We ran r2SCAN+rVV10 on the TaAl<sub>5</sub>(11-21) surface [P6<sub>3</sub>22, No. 182] and found that its surface energy is 1.7 J/m². When the CsRhSe<sub>2</sub>(11-20) surface [P-3m1, No. 164] (5.8 Å thick) is calculated with r2SCAN+D3(BJ)-ATM, the surface energy is 0.6 J/m².